Simulation summary

At the r2SCAN+rVV10 level, La3RhTe2 (I4/mmm, No. 139) shows a DOS at EF with SOC of 0.68 per eV per atom.
At the r2SCAN+rVV10 level, BaZnSb2 (I4/mmm) shows a DOS at EF with SOC of 0.16 per eV per atom.
According to r²SCAN, Ti6WZn5 (Cmmm, No. 65) has a DOS at EF with SOC of 0.73 per eV per atom and a cohesive energy including spin-orbit coupling of 3.78 eV/atom.
According to r²SCAN, Sc2ZrPt9 (P4/mmm, No. 123) has a DOS at EF with SOC of 0.61 per eV per atom and a cohesive energy including spin-orbit coupling of 6.09 eV/atom.
At the r²SCAN level, Fe4PtAl5 (P4/mmm, No. 123) shows a DOS at EF with SOC of 0.46 per eV per atom and a cohesive energy including spin-orbit coupling of 4.51 eV/atom.
At the r²SCAN level, La2Ag4Al3Sn (P-4m2, No. 115) shows a DOS at EF with SOC of 0.52 per eV per atom.
At the r²SCAN level, Ti6PtTe2 (P-62m, No. 189) shows a DOS at EF with SOC of 0.61 per eV per atom.
At the r²SCAN level, BaRhSn (P213, No. 198) shows a DOS at EF with SOC of 0.79 per eV per atom.